We ran r2SCAN+rVV10 shifted to the HSE06 gap on silver cadmium scandium chloride (AgCdScCl₆) (P3̄1c, No. 163) and found that its real part of the refractive index at 589 nm with the electric field perpendicular to c is 1.94 and its refractive index for 589 nm light polarised parallel to the c-axis is 1.93.
We ran r²SCAN on KAmPO4 (Pnma) and found that its magnetic moment is 0.00 μ_B/atom.
When the Sr-Cd-Tl compound SrCdTl₂ (Fm3̄m, No. 225) is calculated with r²SCAN, the formation energy is -0.28 eV/atom.
We ran r²SCAN on barium strontium titanium nitride (BaSrTi₂N₄) (P4mm, No. 99) (remark: signs depend on the cell's orientation) and found that its piezoelectric stress coefficient e15 is -0.41 C/m², its piezoelectric stress coefficient e31 is -0.27 C/m² and its piezoelectric stress coefficient e33 is 1.05 C/m².
We ran GGA-PBEsol on the (10-11) surface of Pd2Ni3 (R-3m) (9.0 Å film) and found that its density of states within about 0.2 eV of the Fermi energy is 1.675 states/eV per atom, its electron spin polarization in an energy window around E_F is -63.32 % and its maximum local spin moment is 0.808 μB.
We ran r²SCAN on the Ti-Pd-Zn compound TiPd₈Zn₂ (Immm, No. 71) and found that its bare plasma frequency ω_pl is 3.76 eV, its root mean square (RMS) electron velocity on the Fermi surface is 4.88 ×10⁵ m/s, its interconnect figure of merit ρλ is 18.4 ×10⁻¹⁶ Ω m², its ω_p,min is 3.29 eV, its plasma frequency along the direction where it is highest is 4.28 eV and its figure of merit ρλ along the optimal transport axis is 14.9 ×10⁻¹⁶ Ω m².
When NH4AlF4 (P42/mbc) is calculated with r2SCAN+rVV10, the F_vib including zero-point energy at 50 K is 176 meV/atom, the F_vib including zero-point energy at 100 K is 175 meV/atom, the F_vib including zero-point energy at 200 K is 169 meV/atom, the F_vib including zero-point energy at 298 K is 158 meV/atom, the F_vib including zero-point energy at 600 K is 97 meV/atom and the F_vib including zero-point energy at 1000 K is -26 meV/atom.
When In₀.₈₂W₀.₁₂Ga₀.₀₆O₁.₆₈ glass is calculated with r2SCAN+rVV10 (remark: a learned potential made the glass), the ρ is 6.845 g/cm^3, the tensile modulus is 93.179 GPa, the average cation CN is 5.579, the mean bond length ⟨d⟩ is 2.111 Å and the formation energy per atom (E_form) is -1.877 eV/atom.
We ran r2SCAN+U on magnesium titanium vanadium oxide (MgTi₃V₅O₁₆) (P1, No. 1) and found that its energy above the convex hull is 73 meV/atom and its mass density is 4.11 g/cm^3.
We ran HSE06 on the W-Pt-Ag compound WPtAg (P4/nmm, No. 129) (biaxially strained by -1.2% in the (001) plane) and found that its theoretical energy band gap is 0.00 eV.
When MgCd2O3 (P-3m1) is calculated with r2SCAN+SOC (remark: The undoped crystal's own electrons and holes change the coefficient by 10 μV/K or more up to 10¹⁸ per cm³ at 900 K, and the second set's often at heavier doping and lower temperature too. Those values hang on the gap, and on giving electrons and holes the same relaxation time. r2SCAN usually makes a gap too narrow. HSE06 gives these bands a gap of 2.08 eV), the relaxation-time-normalized electrical conductivity of the undoped crystal parallel to the a axis at 900 K is 0.0096 ×10¹⁸ per Ω m s and the ratio of c-axis electrical conductivity to relaxation time at 900 K without doping is 0.011 ×10¹⁸ per Ω m s.
When the Ti-V compound TiV₂ (P6₃/mmc, No. 194) is calculated with r²SCAN, the ε_1 at 633 nm is -3.7 and the imaginary relative permittivity (2nk) at 633 nm is 33.
When Ag₄SiSe₄ (Cm, No. 8) is calculated with HSE06, the theoretical energy band gap is 0.96 eV.
When the Rh-Zn compound Rh₃Zn₇ (C2/m, No. 12) is calculated with r²SCAN, the stiffness coefficient c44 is 84.6 GPa, the stiffness coefficient c55 is 39.5 GPa, the stiffness coefficient c66 is 89.2 GPa, the stiffness coefficient c15 is 14.7 GPa, the stiffness coefficient c25 is -7.9 GPa and the stiffness coefficient c35 is -21.7 GPa.
We ran GGA-PBEsol on the (001) surface of Nb3Ru (Cmcm) (4.5 Å film) and found that its vacuum work function is 4.38 eV.
When Ru2Al3 (I4/mmm) is calculated with v2-sregTM, the density of states within about 0.2 eV of the Fermi energy is 0.264 states/eV per atom.
We ran r²SCAN on the Ba-Pd-In compound BaPd₅In₂ (Immm, No. 71) and found that its ε_1 at 633 nm is -4.4 and its imaginary relative permittivity (2nk) at 633 nm is 23.
When amorphous Hf56Zr39Ti5 oxide is calculated with r2SCAN+rVV10 (remark: a learned potential made the glass; this method failed its lab check; its conductivities tend to be low), the Allen-Feldman thermal conductivity at room temperature is 0.890 W/mK and the D_th at room temperature is 0.351 mm²/s.
We ran HSE06 on YB₃O₆ (R3, No. 146) and found that its mean atomic volume is 8.1 Å^3/atom.
We ran r2SCAN+SOC on CaHfIrO6 (P-31c) and found that its magnetocrystalline anisotropy K is 10.4 MJ/m³ and its magnetocrystalline energy is 7.8 meV per magnetic atom.
We ran r²SCAN on PdAuSn4 (P21/c) and found that its Pd-4d N(E_F) per eV per Pd atom is 0.17, its Au-5d N(E_F) per eV per Au atom is 0.085, its Sn-5s N(E_F) per eV per Sn atom is 0.054 and its Sn-5p N(E_F) per eV per Sn atom is 0.44.
When Lu3CuO6 (P-1) is calculated with r²SCAN, the bandgap pressure coefficient α_P is 5.3 meV/GPa, the theoretical V(dE_g/dV) is -0.87 eV, the theoretical dE_g^dir/d ln V is -0.08 eV and the bulk modulus of elasticity is 165 GPa.
We ran r²SCAN on LaMg3 (P63/mmc) and found that its C_abs/V of a small sphere in water (400–700 nm) is 23 μm²/μm³ and its C_abs/V of a small sphere in water (700–1350 nm) is 5.5 μm²/μm³.
Experimentally, SrNbNO2 (phase not stated) at ambient pressure has a band gap of 1.8 eV. When SrNbNO2 (Ima2) (at 10 GPa) is calculated with HSE06, the theoretical energy band gap is 2.35 eV.